DFT (PBEsol) predicts that Ti2Se in P63/mmc has a volume of the unit cell of 101.7 Å³ and a number of atoms in the cell of 6.

r2SCAN meta-GGA predicts that Pd3Pt in P-6m2 has a volume of the unit cell (Z = 1) of 60.28 Å³.